Simulation summary

MnGe$_{2}$I$_{6}$ in P$\bar{3}$1m
functional: r2SCAN+U+rVV10
energy above hull: 1 meV/atom
density: 5.06 g/cm³
formation energy with spin-orbit coupling: -0.472 eV/atom

KNa4GeAs3 in Pnma
functional: r2SCAN+rVV10
energy above hull: 0.0 meV/atom
cohesive energy: 2.61 eV/atom
density: 3.07 g/cm³